Computed values

wurtzite AlAs by DFT-PBE → unit-cell volume 94.34 Å³, number of atoms in the cell 4
orthorhombic FeNdO3 by LAK → unit-cell volume (Z = 4) 244.0 Å³
orthorhombic magnesium zirconium vanadium oxide Mg2ZrV2O6 (space group No. 62) by r2SCAN+U → unit-cell volume (44 atoms) 474.3 Å³, volume per atom 10.78 Å³
monoclinic yttrium tin selenide Y3SnSe2 (space group No. 15) by DFT-r2SCAN → unit-cell volume (24 atoms) 628.6 Å³
orthorhombic Zr2CO (space group No. 74) by SevenNet-0 (machine-learned potential) → unit-cell volume (Z = 8) 406.5 Å³
CaMg3P2N6 (space group P1) by DFT-r2SCAN → unit-cell volume (12 atoms) 138.1 Å³, volume per atom 11.50 Å³
triclinic CaSe4Br6 (space group No. 2) by r2SCAN+rVV10 → unit-cell volume (11 atoms) 328.1 Å³, volume per atom 29.83 Å³
C15 Cr2Ta by DFT (LDA) → unit-cell volume (Z = 8) 314.5 Å³